When Ga2NP (Cm, monoclinic) is calculated with DFT (LDA), the mixing energy relative to GaN and GaP in the P63mc structure is 234.4 meV atom⁻¹. When Ba2PtSi (Cmcm) is calculated with DFT-r2SCAN, the ρ_calc is 7.38 g/cm^3, the ΔE vs. competing phases is 150 meV atom⁻¹, the cohesive energy is 4.29 eV atom⁻¹ and the Fermi-level density of states is 0.17 per eV per atom. When AlBr4Hg2K (P1, triclinic) is calculated with r2SCAN+rVV10 shifted to the HSE06 gap, the calculated absorption edge offset above Eg is 0.00 eV, the direct absorption edge (α = 10 μm⁻¹) is 2.58 eV, the α_dir(589 nm) is 0.00 per μm and the photovoltaic efficiency limit of a 0.5 μm film from direct optical transitions is 14.4 %. We ran r2SCAN+rVV10 on C18H18CuN8O16 (P-1) and found that its width of the fully spin-polarized energy window below the VBM is 0.21 eV and its opposite-spin CBM relative to the overall CBM is 0.30 eV. We ran r2SCAN+rVV10 on Au2SeTe (Cm, monoclinic) and found that its elastic constant C11 is 38.7 GPa, its elastic constant C12 is 16.8 GPa, its elastic constant C13 is 25.4 GPa, its elastic constant C22 is 109 GPa, its elastic constant C23 is 37.1 GPa and its elastic constant C33 is 52.8 GPa. When CuMnS4 (P2_1/c, monoclinic) is calculated with r2SCAN + spin-orbit coupling, the Cu orbital moment for magnetization along the b axis is 0.015 μB. When O6PbPtW (P312, trigonal) is calculated with PET-OMAD-S (machine-learned potential), the C44 is 36.82 GPa, the Poisson's ratio (Voigt–Reuss–Hill average) is 0.340, the longitudinal sound speed in the polycrystalline material is 4.104 km s⁻¹, the vt (polycrystal) is 2.019 km s⁻¹ and the Debye temperature from elastic constants is 279.8 K. We ran r2SCAN+rVV10 on Cu(110) covered by CrO2(110), fit 2 and found that its work of separation is 2.14 J/m², its closest atomic contact across the interface is 1.86 Å and its work function difference (CrO2 minus Cu) is 1.51 eV. When inverse perovskite InLa3O (at 1 GPa) is calculated with MS-PBEl, the average volume per atom is 25.7 A^3/atom. We ran DFT-r2SCAN on CuGe2PdSr (I-4m2, tetragonal) and found that its electrical resistivity at 300 K is 23.0 μΩ·cm. When p-type conduction in C2H6N4NaO4P (C2/c, monoclinic) is calculated with r2SCAN + spin-orbit coupling (remark: The holes are so heavy that they may hop rather than move in bands, which the calculation assumes), the thermoelectric power at 900 K and a carrier density of 1e+18 cm⁻³ is 783 μV K⁻¹, the thermoelectric power at 900 K and a carrier density of 1e+19 cm⁻³ is 585 μV K⁻¹, the thermoelectric power at 900 K and a carrier density of 1e+20 cm⁻³ is 386 μV K⁻¹ and the thermoelectric power at 900 K and a carrier density of 1e+21 cm⁻³ is 183 μV K⁻¹. When MgSrZn (P2_1/c, monoclinic) is calculated with DFT-r2SCAN, the Im ε_inter at ħω = 3 eV is 5.0 and the Im ε_inter at ħω = 5 eV is 2.6. We ran r2SCAN+rVV10 with HSE06 band edges on R-3m NaTlO2(10-14) on Fd-3m Ge(110) and found that its valence band offset Ev(NaTlO2) − Ev(Ge) is -2.45 eV and its conduction band offset Ec(NaTlO2) − Ec(Ge) is -1.30 eV. When CsIO6Sn (P312, trigonal) is calculated with DFT-r2SCAN, the conduction-band effective mass is 0.61 m₀. We ran r2SCAN+rVV10 with HSE06 band edges on a HfMo2(110) contact to YScO3(100) (remark: this method failed a lab check: a barrier's change between two metals on one substrate) and found that its electron barrier height is 1.97 eV and its hole barrier height is 4.34 eV. When FeRu4Ti3 (P4/mmm, tetragonal) is calculated with DFT-r2SCAN, the elastic constant C11 is 421 GPa, the elastic constant C12 is 138 GPa, the elastic constant C13 is 130 GPa, the elastic constant C33 is 420 GPa, the elastic constant C44 is 95.4 GPa and the elastic constant C66 is 105 GPa. We ran DFT-r2SCAN on Gd7Pd3 (P6_3mc, hexagonal) and found that its ρ × λ (worst axis) is 67.0 ×10⁻¹⁶ Ω m² and its charge-current spin polarization Pj is -31 %. We ran DFT-r2SCAN on HfInPdZn (F-43m, cubic) and found that its unscreened plasma energy of the conduction electrons is 5.25 eV, its ħω of the lowest plasmon is 13.19 eV, its interband transition threshold is 0.67 eV, its plasmonic figure of merit −ε′/ε″ at 633 nm is 0.03, its solar absorptance of an opaque sample is 46 % and its visible light transmittance of a 10 nm film is 31 %. We ran r2SCAN + spin-orbit coupling on F2HgIRb (P2_1/m, monoclinic) and found that its SOC-induced valence-band spin splitting is 0.00 meV, its VB spin-splitting coefficient α is 0.00 eV Å, its magnitude of the conduction-band spin splitting is 0.00 meV and its conduction-band spin-splitting coefficient α is 0.00 eV Å. We ran DFT-r2SCAN on Al2MnRh3 (P-3m1, trigonal) and found that its magnetic moment at the Mn site is 3.87 μB and its magnetic moment at the Al site is -0.03 μB. When RuSn (Pm-3m, cubic) is calculated with DFT-r2SCAN, the 4d-projected electron count per Ru site in the occupied bands is 7.7, the barycentre of the filled part of the Ru 4d band referenced to the Fermi energy is -2.74 eV, the 5s-projected electron count per Sn site in the occupied bands is 1.2, the barycentre of the filled part of the Sn 5s band referenced to the Fermi energy is -8.99 eV, the 5p-projected electron count per Sn site in the occupied bands is 2.4 and the barycentre of the filled part of the Sn 5p band referenced to the Fermi energy is -4.93 eV. When Al4CoPtRh2 (R-3m, rhombohedral) is calculated with DFT-PBEsol, the E_form is -0.90 eV atom⁻¹. We ran DFT-r2SCAN on CrLi2O4V (C2/m, monoclinic) and found that its T_MFA is 383 K, its θCW is -300 K and its magnon energy bandwidth is 192 meV. We ran DFT-r2SCAN on Co0.66Ta0.17B0.11Ga0.06 metallic glass (remark: a learned potential made the glass) and found that its isochoric specific heat capacity from harmonic phonons at 500 K is 0.319 J/(g K) and its isochoric specific heat capacity from harmonic phonons at 600 K is 0.323 J/(g K). When substitutional F on the O site next to substitutional W on the Hf site in HfO4Zr (Pc, monoclinic) (ordered alloy) is calculated with DFT-r2SCAN (remark: some electrons of F_O–W_Hf(-2) may be the host's own; some electrons of F_O–W_Hf(-5) may be the host's own; F_O–W_Hf(-5) may not be converged), the (-5/-2) thermodynamic transition level above the valence band edge is 4.40 eV. When Na2O9Te4 (P-1, triclinic) is calculated with DFT-r2SCAN, the elastic constant C44 is 13.2 GPa, the elastic constant C55 is 22.2 GPa, the elastic constant C66 is 11.8 GPa, the elastic constant C14 is -3.0 GPa, the elastic constant C15 is 5.5 GPa and the elastic constant C16 is -2.2 GPa. When orthorhombic AlGdO3 is calculated with DFT-r2SCAN, the nearest-neighbour bond length d(Al–O) is 1.90 Å and the nearest-neighbour bond length d(Gd–O) is 2.30 Å. When AgPtRhSn (F-43m, cubic) is calculated with DFT-r2SCAN, the E_form is -0.24 eV atom⁻¹. When CaGd2O4 (Pnma, orthorhombic) is calculated with DFT-HSE06, the electronic contribution to the dielectric constant is 3.94, the refractive index n is 1.99, the birefringence magnitude is 0.045, the sub-gap reflectivity R is 0.109 and the electronic polarisability is 11.7 Å³ per formula unit. We ran r2SCAN+rVV10 on AuO4Se (P-1, triclinic) and found that its mh at 19° to [100] is 1.6 m₀, its hole eff. mass (14° from [110]) is 12 m₀ and its hole effective mass at 7° from the normal to the ab plane is 27 m₀. We ran DFT-r2SCAN on Mn in dilute solid solution in half-Heusler NiSbZn (remark: it replaces Zn; with a chemical potential of -0.22 eV for the replaced atom) and found that its solution energy relative to the elemental solute is -0.52 eV. We ran DFT-r2SCAN on CsO12Se2V3 (P6_3, hexagonal) and found that its elastic constant C11 is 99.9 GPa, its elastic constant C12 is 47.2 GPa, its elastic constant C13 is 19.8 GPa, its elastic constant C33 is 39.2 GPa and its elastic constant C44 is 22.1 GPa.